DFT results

| Compound | Symmetry | System | Functional | Lowest Γ-point phonon frequency excluding acoustic modes (imaginary reported as negative) [cm-1] |
|---|---|---|---|---|
| CaFe₂I₆ | C2/m | fixed PbFe₂I₆ cell | r2SCAN+rVV10 | 37.64 |